{"compound": "orthorhombic potassium niobate", "method": "DFT (PBEsol)", "volume of the unit cell (Z = 2) [Å³]": 128.4}
{"compound": "TiHfB2", "space_group": "Amm2", "method": "SevenNet-l3i5 (machine-learned potential)", "volume of the unit cell [Å³]": 94.79, "number of formula units Z": 2}
{"compound": "Ba10Ge7O3", "space_group": "P-6m2", "method": "r2SCAN meta-GGA", "volume of the unit cell (Z = 1) [Å³]": 617.0, "volume per atom [Å³]": 30.85}
{"compound": "tetragonal Pd₂Ni₂CuRh", "space_group": "I4mm, no. 107", "method": "DFT (PBEsol)", "volume of the unit cell (24 atoms) [Å³]": 301.0}
{"compound": "orthorhombic Ti₃Hf", "space_group": "Pmmm, no. 47", "method": "DFT (PBE)", "volume of the unit cell [Å³]": 74.40, "number of formula units Z": 1}
{"compound": "rhombohedral In₅P₄As", "space_group": "R3m, no. 160", "method": "PET-MAD-S 1.6 (machine-learned potential)", "volume of the unit cell (hexagonal axes) [Å³]": 787.4, "number of formula units Z": 3, "volume per atom [Å³]": 26.25}
{"compound": "delafossite silver indium oxide", "method": "DFT (PBEsol)", "volume of the unit cell (hexagonal axes) [Å³]": 174.9, "number of formula units Z": 3}
{"compound": "hcp indium", "method": "HSE06 hybrid DFT", "volume of the unit cell [Å³]": 53.76, "number of atoms in the cell": 2, "volume per atom [Å³]": 26.88}